r2SCAN gives Sc6Ga2Al (space group P-62m) an abs(CQ) for Al of 10.2 MHz and a frequency of the uppermost Al NQR line of 3.06 MHz. r2SCAN predicts that Sr2Au3Ga4Bi (space group No. 115) has an abs(CQ) for Bi of 495 MHz and a frequency of the uppermost Bi NQR line of 82.5 MHz. r2SCAN+U gives CuCoP2O7 (space group No. 1) an abs(CQ) for Co of 88.9 MHz and a frequency of the uppermost Co NQR line of 17.6 MHz. r2SCAN+U predicts that InCrO4 (space group No. 63) has an abs(CQ) for Cr of 25.4 MHz and a frequency of the uppermost Cr NQR line of 12.8 MHz. r2SCAN+U gives La2CoF8 (space group No. 12) an abs(CQ) for Co of 95.4 MHz and a frequency of the uppermost Co NQR line of 19.9 MHz. r2SCAN predicts that CoIrPd (space group No. 59) has an abs(CQ) for Pd of 15.3 MHz. r2SCAN gives EuNi2Cu3 (space group P6/mmm) an abs(CQ) for Ni of 11.3 MHz, a frequency of the uppermost Ni NQR line of 5.66 MHz, a Cu-site Vzz of 4.78 ×10²¹ V/m², an EFG asymmetry parameter η at the Cu site of 0.69, an abs(CQ) for Cu of 25.4 MHz and a frequency of the uppermost Cu NQR line of 13.7 MHz. r2SCAN predicts that Au3InSb2 (space group No. 139) has an abs(CQ) for Sb of 136 MHz and a frequency of the uppermost Sb NQR line of 40.7 MHz. r2SCAN gives Sr2MgReO6 (space group No. 12) an abs(CQ) for Mg of 0.380 MHz, a frequency of the uppermost Mg NQR line of 0.111 MHz, a Re-site Vzz of 5.47 ×10²¹ V/m², an EFG asymmetry parameter η at the Re site of 0.79, an abs(CQ) for Re of 256 MHz and a frequency of the uppermost Re NQR line of 70.2 MHz. r2SCAN predicts that RbLiTiS3 (space group No. 15) has an abs(CQ) for Li of 0.048 MHz, a frequency of the uppermost Li NQR line of 0.024 MHz, a Ti-site Vzz of 0.62 ×10²¹ V/m², an EFG asymmetry parameter η at the Ti site of 0.69, an abs(CQ) for Ti of 3.69 MHz and a frequency of the uppermost Ti NQR line of 0.750 MHz. r2SCAN predicts that V2MoIn (space group No. 123) has an abs(CQ) for Mo of 5.72 MHz, a frequency of the uppermost Mo NQR line of 1.72 MHz, an In-site Vzz of -8.28 ×10²¹ V/m², an EFG asymmetry parameter η at the In site of 0.00, an abs(CQ) for In of 155 MHz and a frequency of the uppermost In NQR line of 25.8 MHz. r2SCAN+U predicts that Li2CrO2 (space group No. 71) has an abs(CQ) for Cr of 31.0 MHz, a frequency of the uppermost Cr NQR line of 15.5 MHz, an O-site Vzz of -1.44 ×10²¹ V/m², an EFG asymmetry parameter η at the O site of 0.59, an abs(CQ) for O of 0.889 MHz and a frequency of the uppermost O NQR line of 0.252 MHz.